With r2SCAN, we obtain for ErNiSi (space group Pnma) (remark: 4f moments left out) a magnetic moment of 0.00 μB/atom.
With LDA+U, we obtain for LuMn2Si2 (space group I4/mmm) a magnetic moment of 0.62 μB/atom.
Calculations on Sc3Ge2 (space group #140) with r2SCAN (remark: the magnetic order is undecided) yield a magnetic moment of 0.06 μB/atom.
With PBEsol, we obtain for La2Te (space group Pnma) a magnetic moment of 0.00 μB/atom.
Calculations on CdBeO2 (space group #61) with r2SCAN yield a magnetic moment of 0.00 μB/atom.
With r2SCAN+rVV10, we obtain for SnRu2Se4 (space group #29) a magnetic moment of 0.00 μB/atom.
Calculations on Mn3GaO6 (space group Ia-3) with r2SCAN yield a magnetic moment of 0.00 μB/atom.
With HSE06, we obtain for Ga2NbO5 (space group #2) (remark: the magnetic order is undecided) a magnetic moment of 0.03 μB/atom.